Computed values

- Pt3ZnO6 (Cmmm, no. 65): DFT-r2SCAN maximum polar LO phonon wavenumber 740 cm^-1
- Ag2BaSiSe2S2 (C2, no. 5): r²SCAN+rVV10 4d orbital population per Ag atom (occupied states) 9.8, centre of gravity of the occupied Ag 4d states with respect to the top of the valence band -4.28 eV, 5p orbital population per Ba atom (occupied states) 6.0, centre of gravity of the occupied Ba 5p states with respect to the top of the valence band -13.61 eV, 3p orbital population per Si atom (occupied states) 2.2, 4p orbital population per Se atom (occupied states) 4.9
- Al2MnV (F-43m, no. 216), -3% uniaxial strain along [110], other dimensions held: DFT-HSE06 (remark: without LO-TO splitting) maximum zone-center phonon frequency (no LO-TO splitting) 456 cm^-1
- Ru2Eu2O7 (Fd-3m, no. 227): DFT-r2SCAN nearest-neighbour Ru–O distance 1.99 Å, nearest-neighbour Eu–O distance 2.23 Å
- MnBaPoO6 (P312, no. 149): DFT-HSE06 calculated band gap Eg 3.04 eV
- NbVO5 (P4/nmm): LDA+U harmonic mean of the directional hole effective masses 2.123 m_0
- cubic Ag2MoO4(110) covered by cubic GaP(110): r²SCAN+rVV10 with HSE06 band edges VBO (GaP − Ag2MoO4) 1.63 eV, CBO (GaP − Ag2MoO4) 0.348 eV
- B8 magnesium telluride, Mg-site Sm, in the growth that favours it most: r²SCAN+rVV10 with HSE06 band edges E_form at the VBM (q = +1) -1.01 eV, E_form at the VBM (q = 0) 0.48 eV
- YSbSe3 (P21/m), holes: r²SCAN with spin–orbit coupling (remark: The undoped crystal's own electrons and holes change the coefficient by 10 μV/K or more up to 10¹⁸ per cm³ at 900 K, and the second set's often at heavier doping and lower temperature too. Those values hang on the gap, and on giving electrons and holes the same relaxation time. r2SCAN usually makes a gap too narrow. HSE06 gives these bands a gap of 1.27 eV) Seebeck coefficient (1e+18 cm⁻³ doping, 600 K) 567 μV K⁻¹, Seebeck coefficient (1e+19 cm⁻³ doping, 600 K) 370 μV K⁻¹, Seebeck coefficient (1e+20 cm⁻³ doping, 600 K) 184 μV K⁻¹, Seebeck coefficient (1e+21 cm⁻³ doping, 600 K) 56 μV K⁻¹
- Bi2O2IBr (P4mm, no. 99): r²SCAN+rVV10 mn* parallel to the (001) plane 0.25 m_0, electron effective mass along c 2.0 m_0
- Ni2LaGe (R-3m, no. 166): DFT-r2SCAN ΔHf -0.56 eV per atom
- Rb2CO3 (P21/c): DFT-HSE06 calculated direct band gap 4.96 eV
- Mn3Rb2O4 (C2/c, no. 15): DFT-HSE06 calculated direct band gap 2.29 eV
- CeSrN2 (R-3m, no. 166): DFT-r2SCAN EFG Vzz (N) 0.86 ×10²¹ V/m², EFG asymmetry (N) 0.00, absolute value of the nuclear quadrupole coupling constant of nitrogen 0.425 MHz, N NQR frequency ν_NQR (highest line) 0.319 MHz
- VCrNiO5 (C2/c, no. 15): DFT-r2SCAN site magnetic moment (max.) 2.34 μB, Js 0.00 T, energy of the lowest non-ferromagnetic order relative to the ferromagnetic state -33 meV per magnetic atom
- La2MgSiO6 (R-3, no. 148): DFT-PBEsol harmonic mean of the directional hole effective masses 1.758 m_0, polycrystalline shear modulus in the Voigt-Reuss-Hill approximation 59.01 GPa, E_Hill 159.4 GPa, C11 257.6 GPa, C12 163.6 GPa